tetragonal Ru2IrSi3 (P4/mmm) was studied in r2SCAN+SOC, where its volume of the unit cell (6 atoms) equals 76.05 Å³.
tetragonal sulfur dioxide (SO2) (P41212) was studied in SevenNet-l3i5 (machine-learned potential), where its volume of the unit cell equals 332.4 Å³ and its number of formula units Z equals 4.